Simulation summary

We ran r2SCAN+U on monoclinic CuNi2(PO4)2 (space group P21/c) (temperature: 300 K) and found that its upper cut-off frequency enclosing 50% of the integrated spectral thermal conductivity κ(ω) for 100 nm grains is 87 cm-1 and its upper cut-off frequency enclosing 90% of the integrated spectral thermal conductivity κ(ω) for 100 nm grains is 195 cm-1. When orthorhombic Ga2Al2As2O9 (space group Pbam) (temperature: 300 K) is calculated with r2SCAN, the upper cut-off frequency enclosing 50% of the integrated spectral thermal conductivity κ(ω) for 100 nm grains is 75 cm-1 and the upper cut-off frequency enclosing 90% of the integrated spectral thermal conductivity κ(ω) for 100 nm grains is 435 cm-1. We ran r2SCAN on tetragonal BaMn2As2 (space group I4/mmm) (temperature: 600 K) and found that its upper cut-off frequency enclosing 50% of the integrated spectral thermal conductivity κ(ω) for 100 nm grains is 62 cm-1 and its upper cut-off frequency enclosing 90% of the integrated spectral thermal conductivity κ(ω) for 100 nm grains is 176 cm-1. We ran r2SCAN on monoclinic CuUO4 (space group P21/c) (temperature: 600 K) and found that its upper cut-off frequency enclosing 50% of the integrated spectral thermal conductivity κ(ω) for 100 nm grains is 67 cm-1 and its upper cut-off frequency enclosing 90% of the integrated spectral thermal conductivity κ(ω) for 100 nm grains is 253 cm-1. We ran r2SCAN+U on CaFe3O(PO4)3 (space group P21/m) (at 600 K) and found that its upper cut-off frequency enclosing 50% of the integrated spectral thermal conductivity κ(ω) for 100 nm grains is 73 cm-1 and its upper cut-off frequency enclosing 90% of the integrated spectral thermal conductivity κ(ω) for 100 nm grains is 297 cm-1. When BiInIrO6 (space group P-31c) (at 300 K) is calculated with r2SCAN, the upper cut-off frequency enclosing 50% of the integrated spectral thermal conductivity κ(ω) for 100 nm grains is 57 cm-1 and the upper cut-off frequency enclosing 90% of the integrated spectral thermal conductivity κ(ω) for 100 nm grains is 299 cm-1. When BeAl2SiN4 (space group I-42m) (at 300 K) is calculated with r2SCAN, the upper cut-off frequency enclosing 50% of the integrated spectral thermal conductivity κ(ω) for 100 nm grains is 240 cm-1 and the upper cut-off frequency enclosing 90% of the integrated spectral thermal conductivity κ(ω) for 100 nm grains is 418 cm-1. We ran r2SCAN on trigonal SrAs2O6 (space group P-31m) (temperature: 300 K) and found that its upper cut-off frequency enclosing 50% of the integrated spectral thermal conductivity κ(ω) for 100 nm grains is 117 cm-1 and its upper cut-off frequency enclosing 90% of the integrated spectral thermal conductivity κ(ω) for 100 nm grains is 368 cm-1. We ran r2SCAN on MnAl2Se2S2 (space group C2) (at 600 K) and found that its upper cut-off frequency enclosing 50% of the integrated spectral thermal conductivity κ(ω) for 100 nm grains is 52 cm-1 and its upper cut-off frequency enclosing 90% of the integrated spectral thermal conductivity κ(ω) for 100 nm grains is 125 cm-1. We ran r2SCAN on cubic SrLu2O4 (space group Fd-3m) (temperature: 600 K) and found that its upper cut-off frequency enclosing 50% of the integrated spectral thermal conductivity κ(ω) for 100 nm grains is 58 cm-1 and its upper cut-off frequency enclosing 90% of the integrated spectral thermal conductivity κ(ω) for 100 nm grains is 163 cm-1. When orthorhombic Ir2Si (space group Pnma) (temperature: 300 K) is calculated with r2SCAN, the upper cut-off frequency enclosing 50% of the integrated spectral thermal conductivity κ(ω) for 100 nm grains is 91 cm-1 and the upper cut-off frequency enclosing 90% of the integrated spectral thermal conductivity κ(ω) for 100 nm grains is 152 cm-1. When tetragonal BaAl2S4 (space group P4/nbm) (temperature: 300 K) is calculated with r2SCAN+rVV10, the upper cut-off frequency enclosing 50% of the integrated spectral thermal conductivity κ(ω) for 100 nm grains is 134 cm-1 and the upper cut-off frequency enclosing 90% of the integrated spectral thermal conductivity κ(ω) for 100 nm grains is 270 cm-1.